Q: What does MACE-MPA-0 (machine-learned potential) give for LaZnSbN in R3m?
A: The cell volume V (hexagonal axes) is 280.2 Å³, the number of formula units Z is 3 and the volume per atom is 23.35 Å³.

Task: estimate the r2SCAN result for Ba3CaCuSi6O17 in Ama2.
Answer: cell volume V (112 atoms) 1643 Å³

Task: estimate the r2SCAN result for TaMn in Pm3̄m.
Answer: cell volume V 28.24 Å³ and number of atoms in the cell 2

Q: What does r²SCAN+U+rVV10 give for Cs₂Co₂O₅ in R32?
A: The cell volume V (hexagonal axes) is 584.0 Å³ and the number of formula units Z is 3.